{"compound": "NaRh2GeAs", "space_group": "Pnma", "method": "GGA-PBEsol", "unit cell volume (20 atoms) [Å³]": 348.4}
{"compound": "NiAs-type IrSn", "method": "GGA-PBEsol", "cell volume (4 atoms) [Å³]": 76.78}
{"compound": "LiSbSe2", "space_group": "Cm", "method": "GGA-PBEsol", "unit cell volume [Å³]": 183.7, "number of atoms in the cell": 8}
{"compound": "HfSn4S3Se7", "space_group": "P3m1", "method": "PET-OMat-S+D3(BJ) (machine-learned potential)", "cell volume V (Z = 1) [Å³]": 367.2, "volume per atom [Å³]": 24.48}